Ba2ThAg2Se5 in C2/m by PET-OMat-S (machine-learned potential) => unit-cell volume 595.1 Å³, number of formula units Z 2
Rb2SnF2Cl4 in C2/m by PBEsol => unit-cell volume (18 atoms) 477.9 Å³, volume per atom 26.55 Å³
rock-salt ZrC in Fm-3m by PBE => unit-cell volume 104.0 Å³, number of atoms in the cell 8
MnFe in P4/mmm by LDA => unit-cell volume (2 atoms) 19.67 Å³, volume per atom 9.833 Å³